{"formula": "Sr2RuH5", "sg": "P4/mmm, tetragonal", "xc": "r²SCAN", "weight fraction released as H2 in the first step [%]": 1.79}